We ran LDA (VWN) on LaOH (F-43m) and found that its m<sub>h</sub>* (harmonic average over directions) is 1.366 m0.
We ran DFT (r2SCAN) on CoGaSn (I4/mmm) and found that its total magnetic moment per atom is 0.0 μ_B/atom.
We ran r2SCAN shifted to the HSE06 gap on Ba<sub>2</sub>NdPaO<sub>6</sub> (Fm-3m) and found that its E<sub>onset</sub> (direct absorption, α = 10/μm) is 6.44 eV, its optical absorption coefficient for vertical transitions at a wavelength of 589 nm is 0.00 per μm and its ideal solar cell efficiency for a 0.5 μm thick absorber with direct absorption only is 0.0 %.
We ran DFT (r2SCAN) on NaBiS<sub>2</sub> (R-3m) and found that its average QTAIM charge of Na is 0.86 e, its average QTAIM charge of Bi is 1.38 e and its average QTAIM charge of S is -1.12 e.